Simulation summary

corundum-type O₃Tl₂ by DFT (r2SCAN) → net magnetic moment 0.00 μB per formula unit
orthorhombic yttrium copper scandium sulfide YCu₃Sc₂S₆ [Pnma] by DFT (r2SCAN) → magnetic moment per formula unit 0.00 μB
CdCl2-type I₂Ni by DFT (LDA) (remark: not the ground state) → magnetic moment per formula unit 1.13 μB
cubic calcium carbide CaC₂ [Pa3̄] by hybrid DFT (HSE06) → magnetic moment 0.00 μB/formula unit
monoclinic manganese iron mercury oxide Mn₃Fe₄HgO₁₂ [C2/m] by PBE+U (remark: another spin order may be lower) → total magnetic moment 4.16 μB per formula unit
tetragonal scandium uranium copper silicide ScU₃Cu₈Si₈ [I4mm] by hybrid DFT (HSE06) (remark: another spin order may be lower) → total spin moment per formula unit 6.29 μB
monoclinic H₈O₈SnSr₂ [P2₁/c] by r2SCAN+rVV10 → magnetic moment per formula unit 0.00 μB
tetragonal Fe-Pt-Pd compound FePt₃Pd₁₂ [P4/mmm] by DFT (r2SCAN) → total magnetic moment 8.78 μB/formula unit
orthorhombic copper scandium oxide CuScO₂ [Pna2₁] by DFT (r2SCAN) → total magnetic moment 0.00 μB/formula unit
tetragonal BCuO₄Si [I4̄] by DFT (r2SCAN) → magnetic moment per formula unit 0.00 μB
monoclinic gold titanium ruthenium oxide AuTiRuO₆ [P2/m] by DFT (r2SCAN) (remark: the magnetic order is undecided) → net magnetic moment 0.00 μB per formula unit
HfMn3P2 [I4mm] by DFT-PBEsol (remark: another spin order may be lower) → total magnetic moment 6.06 μB/formula unit
rhombohedral cobalt gold sulfide CoAuS₂ [R3̄m] by DFT-PBE → net moment per formula unit 0.00 μB
CaLa7Mn8O24 [Pm-3m] by r2SCAN+U → magnetic moment 31.00 μB/formula unit
tetragonal gadolinium niobium molybdenum hydride GdNb₂Mo₂H₄ [I4/mmm] by DFT (r2SCAN) → magnetic moment 7.06 μB/formula unit
hexagonal Pu-Hg compound PuHg₂ [P6/mmm] by hybrid DFT (HSE06) → total spin moment 0.00 μB/formula unit
cubic strontium beryllium silicide Sr₄Be₃Si₂₀ [Pm3̄n] by DFT (r2SCAN) → net moment per formula unit 0.00 μB
trigonal AlCNSi [P3m1] by r2SCANh → net magnetic moment 0.00 μB per formula unit
tetragonal GaO₄P [I4̄] by DFT (r2SCAN) → net magnetic moment 0.00 μB per formula unit
orthorhombic copper telluride CuTe₂ [Pnma] by DFT-PBEsol → magnetic moment 0.00 μB/formula unit
monoclinic Ca₄Na₂O₁₀ [P2₁/c] by DFT (r2SCAN) → net moment 0.00 μB/formula unit
monoclinic lanthanum aluminum molybdenum oxide La₂₄Al₇MoO₄₈ [Cm] by DFT-PBEsol (remark: the magnetic order is undecided) → M_tot per f.u. 3.00 μ_B
Zn2Ni2PdPtO8 [P2221] by r2SCAN+U → total spin moment 0.00 μB/formula unit
C15 HfV₂ [Fd3̄m] by DFT-PBE → magnetic moment 0.00 μB/formula unit